DFT (r2SCAN) gives TiCo3Al2 [Cmmm] a bulk modulus K of 173 GPa. r2SCAN+rVV10 gives FrCaBr₃ [#221] an E_above_hull of 0.0 meV atom⁻¹, a ρ of 4.57 g cm⁻³ and a formation energy with SOC of -2.236 eV per atom. r2SCAN+rVV10 gives TaPtS₅ [#63] a reflectivity at 450 nm of 38 %, a reflectivity at 550 nm of 38 %, a reflectivity at 633 nm of 34 % and a reflectivity at 650 nm of 34 %. DFT (r2SCAN) predicts that SrNi₂P₄ [#139] has a density of electronic states at εF of 0.30 per eV per atom.